Calculated properties

Fe<sub>2</sub>Pt<sub>3</sub>Pd<sub>2</sub> (No. 12), uud state by DFT-HSE06 (remark: doubtful) => ΔE vs. the FM-start solution 153.2 meV per Fe atom